At the r2SCAN+rVV10 level, RbTeBr₅ [C2] shows a conventional cell volume (Z = 2) of 473.3 Å³.
At the MACE-MPA-0 (machine-learned potential) level, CdMn2ZnTe4 [Pm] shows a conventional cell volume (8 atoms) of 265.0 Å³.
At the DFT-PBEsol level, MgMo₂N₃ [P6₃/mmc] shows a conventional cell volume (Z = 2) of 116.4 Å³.
According to rev-vdW-DF2, VOBr₃ [Aem2] has a conventional cell volume (20 atoms) of 618.9 Å³ and a volume per atom of 30.94 Å³.
At the PET-OMat-S (machine-learned potential) level, InGaAl₄N₆ [Cm] shows a conventional cell volume of 279.4 Å³, a number of formula units Z of 2 and a volume per atom of 11.64 Å³.
At the r2SCAN+rVV10 level, TcCl4 [Fdd2] shows a conventional cell volume (Z = 8) of 910.8 Å³.
According to DFT-r2SCAN, Sr₄Pd₃Ge [Pmm2] has a conventional cell volume (Z = 1) of 227.1 Å³ and a volume per atom of 28.39 Å³.
At the PET-OMAD-S (machine-learned potential) level, Zn₃Ga [I4/mmm] shows a conventional cell volume (Z = 2) of 118.0 Å³.
At the DFT-HSE06 level, TaNb₂AsSb₂ [Imm2] shows a conventional cell volume of 472.6 Å³, a number of formula units Z of 4 and a volume per atom of 19.69 Å³.
According to DFT-HSE06, ordered Rb₀.₅K₀.₅CuC₂ [P-4m2] has a conventional cell volume (8 atoms) of 198.6 Å³.
At the DFT-r2SCAN level, Lu₂Si₂O₇ [C2/m] shows a conventional cell volume (22 atoms) of 275.9 Å³.
At the DFT-r2SCAN level, β-NaVO3 [Pnma] shows a conventional cell volume (20 atoms) of 290.2 Å³.
According to PET-OMat-S (machine-learned potential), Fe6Cu3PdRu2 [P4/mmm] has a conventional cell volume of 149.8 Å³, a number of formula units Z of 1 and a volume per atom of 12.48 Å³.
According to DFT-r2SCAN, Mg₃NF₃ [Pm-3m] has a conventional cell volume of 74.41 Å³ and a number of formula units Z of 1.
At the DFT-r2SCAN level, SrCa₃Ti₃VN₈ [Pmm2] shows a conventional cell volume of 216.0 Å³, a number of atoms in the cell of 16 and a volume per atom of 13.50 Å³.
According to r2SCAN+D4, 1T-TiSeS [P3m1] has a conventional cell volume of 62.79 Å³ and a number of formula units Z of 1.
According to DFT (LDA), Sc₂HfGaC [P4/mmm] has a conventional cell volume of 83.57 Å³ and a number of atoms in the cell of 5.
At the DFT-HSE06 level, NbOs₃ [Pm-3m] shows a conventional cell volume of 58.75 Å³ and a number of atoms in the cell of 4.
At the DFT-r2SCAN level, Yb₅(PO₄)₃(OH) [P6₃] shows a conventional cell volume of 537.2 Å³, a number of formula units Z of 2 and a volume per atom of 12.21 Å³.
At the r2SCAN+rVV10 level, KSmS2 [R-3m] shows a conventional cell volume (hexagonal axes, 12 atoms) of 319.3 Å³ and a volume per atom of 26.61 Å³.
According to DFT-PBEsol, cubic Ag₂O [Pn-3m] has a conventional cell volume of 104.9 Å³, a number of formula units Z of 2 and a volume per atom of 17.48 Å³.
According to DFT-PBEsol, Zr₄AuCu [Cmmm] has a conventional cell volume of 236.5 Å³ and a number of atoms in the cell of 12.
At the DFT-PBE level, PbSi₂N₄ [I-42d] shows a conventional cell volume (Z = 4) of 337.3 Å³ and a volume per atom of 12.05 Å³.
According to r2SCAN0, Tl₂Cu₂SnS₄ [Ibam] has a conventional cell volume (Z = 4) of 830.2 Å³.